Q: What does hybrid DFT (HSE06) give for Rb2SrCdP2 (Pmc2_1, no. 26)?
A: The calculated band gap is 1.3 eV.

Task: estimate the MACE-MPA-0 (machine-learned potential) result for L12 Ni3Pd (Pm-3m, no. 221).
Answer: K_0 193 GPa

Q: What does r2SCAN+U give for Ba2MnScO6 (Fm-3m)?
A: The optical dielectric constant (real part, 633 nm) is 4.5 and the ε_2 at 633 nm is 0.24.

Q: What does r2SCAN+U give for CdMn2O4 (I4_1/amd, no. 141)?
A: The minimum Mn–O interatomic distance is 1.94 Å and the minimum Cd–O interatomic distance is 2.16 Å.

Q: What does DFT (r2SCAN) give for ZrNi4As2 (P4_2/mnm, no. 136)?
A: The unscreened plasma frequency is 3.20 eV, the v_F,rms is 2.66 ×10⁵ m/s, the product of electrical resistivity ρ and carrier mean free path λ is 14.0 ×10⁻¹⁶ Ω m², the ω_p,min is 2.92 eV, the ω_p,max is 3.70 eV and the figure of merit ρλ along the optimal transport axis is 10.3 ×10⁻¹⁶ Ω m².

Q: What does r2SCAN+rVV10 give for buckhornite (Pb2BiAuTe2S3) (absolute temperature 300 K) (remark: metallic, and in good metals electrons carry most of the heat; the lattice part leaves out scattering by electrons, so may be too high)?
A: The a-axis lattice thermal conductivity is 1.9 W m-1 K-1, the κ_ph ∥ b is 1.2 W m-1 K-1 and the LTC along the c-axis is 0.39 W m-1 K-1.

Q: What does DFT (r2SCAN) give for Ca6PdZn5 (Cmmm, no. 65)?
A: The 44 component of the elastic stiffness tensor in Voigt notation is 26.3 GPa, the 55 component of the elastic stiffness tensor in Voigt notation is 26.5 GPa and the 66 component of the elastic stiffness tensor in Voigt notation is 14.8 GPa.

Task: estimate the r2SCAN with HSE06 band edges result for a Sr interstitial in PbFCl-type SrClF (in the growth limit that most favours this defect) (remark: further charges may be stable).
Answer: formation energy with the Fermi level at midgap 1.62 eV

Task: estimate the DFT (r2SCAN) result for AsSO5 (P-1, no. 2).
Answer: 11 component of the elastic stiffness tensor in Voigt notation 100 GPa, 12 component of the elastic stiffness tensor in Voigt notation 32.3 GPa, 13 component of the elastic stiffness tensor in Voigt notation 30.1 GPa, 22 component of the elastic stiffness tensor in Voigt notation 84.8 GPa, 23 component of the elastic stiffness tensor in Voigt notation 51.1 GPa and 33 component of the elastic stiffness tensor in Voigt notation 179 GPa

Task: estimate the r2SCAN+SOC result for conduction-band electrons in C3H5LiO2 (P2_1/c, no. 14).
Answer: thermopower S with 1e+18 carriers/cm³ at 900 K -766 μV/K, thermopower S with 1e+19 carriers/cm³ at 900 K -568 μV/K, thermopower S with 1e+20 carriers/cm³ at 900 K -370 μV/K and thermopower S with 1e+21 carriers/cm³ at 900 K -178 μV/K

Task: estimate the DFT (r2SCAN) result for CaLaGaGe (Amm2).
Answer: reflectivity at 450 nm 51 %, reflectivity at 550 nm 45 %, reflectivity at 633 nm 43 % and reflectivity at 650 nm 44 %

Task: estimate the hybrid DFT (HSE06) result for WGe2 (I4/mmm, no. 139) (-1.2% (110) biaxial strain).
Answer: average volume per atom 15 Å³ per atom

Q: What does r2SCAN+U give for InTiVF6 (C2/c, no. 15)?
A: The K/G is 3.61, the speed of sound (longitudinal) is 3.71 km/s, the shear sound velocity is 1.67 km/s, the average sound velocity is 1.88 km/s, the Debye temperature is 218 K and the minimum lattice thermal conductivity κ_min is 0.59 W m-1 K-1.

Q: What does DFT (r2SCAN) give for ErPt2Si2 (I4/mmm)?
A: The unscreened plasma frequency is 5.24 eV, the v_F,rms is 5.86 ×10⁵ m/s, the product of electrical resistivity ρ and carrier mean free path λ is 11.1 ×10⁻¹⁶ Ω m², the ω_p,min is 4.85 eV, the ω_p,max is 5.95 eV and the figure of merit ρλ along the optimal transport axis is 9.08 ×10⁻¹⁶ Ω m².

Q: What does DFT (r2SCAN) give for YRhWO6 (P2_1/c, no. 14)?
A: The formation energy per atom is -2.4 eV atom⁻¹.

Task: estimate the r2SCAN+rVV10 result for RbScP2S6 (Fdd2, no. 43).
Answer: minimum P–S interatomic distance 2.02 Å, minimum Sc–S interatomic distance 2.56 Å and minimum Rb–S interatomic distance 3.23 Å

Task: estimate the DFT (PBEsol) result for Mg2CdC3N6 (C2/m, no. 12).
Answer: m_e* 1.05 m₀

Q: What does DFT (r2SCAN) give for MoCo3Ga2 (P4/mmm, no. 123)?
A: The Bader partial charge averaged over Mo sites is 0.45 e, the Bader partial charge averaged over Co sites is -0.33 e and the Bader partial charge averaged over Ga sites is 0.27 e.

Task: estimate the DFT (r2SCAN) result for CuAuSe3 (Pnma, no. 62).
Answer: calculated band gap 0.0 eV

Q: What does PET-OMAD-S (machine-learned potential) give for BaAg3Si (I4mm, no. 107) (remark: without LO-TO splitting)?
A: The highest-frequency Γ mode without LO–TO splitting is 271 cm⁻¹.

Q: What does r2SCAN shifted to the HSE06 gap give for Na2TcF7 (C2/c, no. 15)?
A: The RI (long-wavelength limit) is 1.57, the high-frequency dielectric constant ε_∞ is 2.48, the real part of the complex refractive index at 589 nm is 1.59, the birefringence Δn at long wavelengths is 0.035, the Δn at 589 nm is 0.038 and the reciprocal dispersive power is 39.

Task: estimate the DFT (r2SCAN) result for Nd4Si3S12 (R3c, no. 161) (absolute temperature 300 K).
Answer: a-axis lattice thermal conductivity 0.37 W m-1 K-1, κ_ph ∥ b 0.37 W m-1 K-1 and LTC along the c-axis 0.87 W m-1 K-1

Q: What does r2SCAN+rVV10 give for LiTl2PaSe4 (P2/m, no. 10)?
A: The mean Bader atomic volume of lithium is 4.1 Å3, the mean Bader atomic volume of thallium is 30.0 Å3, the mean Bader atomic volume of protactinium is 20.2 Å3 and the mean Bader atomic volume of selenium is 33.6 Å3.

Task: estimate the MACE-MPA-0 (machine-learned potential) result for WCoGe (P-62m, no. 189) (remark: without LO-TO splitting).
Answer: highest-frequency Γ mode without LO–TO splitting 285 cm⁻¹